DFT results

compound & symmetry & theory & calculated band gap [eV] \\
\hline
GaCu4Y & F-43m & r2SCAN meta-GGA & 0.00 \\
tetragonal Y2Ge2O7 & - & GW (G₀W₀@r2SCAN) & 6.71 \\
Ba4Se3S & Cmmm & HSE06 hybrid DFT & 2.85 \\
Al2InN3 & P6_3mc & HSE06 hybrid DFT & 2.47 \\